First-principles data

formula  symmetry  theory  result
AgHgAsSe3  Cc  r2SCAN+rVV10  unit cell volume (24 atoms) 589.2 Å³; volume per atom 24.55 Å³
TaNbO5  Pm, monoclinic  PBEsol  unit cell volume (7 atoms) 96.39 Å³